Computed values

Al6PAs5 (P-4m2, No. 115); TM; unit cell volume 266.4 Å³; number of atoms in the cell 12
Ag7NiAl7SiTe16 (P2, No. 3); HSEsol; unit cell volume (32 atoms) 942.7 Å³
orthorhombic ZnGeN2 (Pna21); DFT-PBEsol; volume of the conventional unit cell 182.2 Å³; number of atoms in the cell 16; volume per atom 11.38 Å³
Zn2Ga2O5 (P63/mmc); SevenNet-l3i5 (machine-learned potential); cell volume V 204.9 Å³; number of atoms in the cell 18; volume per atom 11.38 Å³
BaGe2 (Pnma); r²SCAN+rVV10; unit cell volume (Z = 8) 718.6 Å³
Sn2O(SO4) (P-42_1c, No. 114); DFT-r2SCAN; volume of the unit cell 1082 Å³; number of atoms in the cell 64; volume per atom 16.90 Å³
CdHg2Zn2S5 (Imm2, No. 44); PET-MAD-S 1.6 (machine-learned potential); volume of the unit cell 462.2 Å³; number of atoms in the cell 20; volume per atom 23.11 Å³
YLiGe (P6_3mc, No. 186); DFT-r2SCAN; volume of the conventional unit cell (6 atoms) 120.2 Å³
Co4Ni4As3P (I4mm, No. 107); vdW-DF2; volume of the conventional unit cell (24 atoms) 322.6 Å³
TlFeMo2O8 (P-3m1, No. 164); DFT-HSE06; unit-cell volume 214.3 Å³; number of formula units Z 1; volume per atom 17.86 Å³
α-Mg2V2O7; r²SCANh; cell volume V (Z = 4) 510.4 Å³
Zn4Se3Te (Pmm2, No. 25); DFT-PBEsol; conventional cell volume 189.4 Å³; number of formula units Z 1
ZrTiAl (Cmcm); DFT-r2SCAN; unit-cell volume (12 atoms) 223.8 Å³; volume per atom 18.65 Å³
Cr3Au5 (Cmmm, No. 65); r²SCAN+rVV10 (remark: not the ground state); unit-cell volume (16 atoms) 268.1 Å³
CrNiSe2 (P-3m1); PET-OMat-S (machine-learned potential); cell volume (Z = 1) 66.85 Å³
CaFeScO4 (P21/c); r²SCAN+U; cell volume V 626.6 Å³; number of atoms in the cell 56